Simulation summary

r²SCAN+D3(BJ) gives MgCdZnSe3 (Imm2) a calculated smallest direct gap of 1.849 eV. DFT-PBEsol predicts that Sr2IrH5 (I4mm) (+1.2% uniaxial deformation along [001]) has a volume of 13.6 Å³ per atom. r²SCAN with HSE06 band edges predicts that a Li_Mg center in akimotoite (MgSiO3) (remark: further charges may be stable) has a zero phonon line (electron capture at charge 0) of 6.46 eV, a relaxation energy (electron capture at charge 0) of 1.46 eV, a mean phonon energy (electron capture at charge 0) of 81 meV, a lower bound on the Huang Rhys factor (electron capture at charge 0) of 18.1, a classical barrier to nonradiative capture (electron capture at charge 0) of 4.27 eV and an emission peak if radiative (electron capture at charge 0) of 5.00 eV. r²SCAN+U gives Li2CoMn3O8 (R-3m) a bulk modulus of 124 GPa.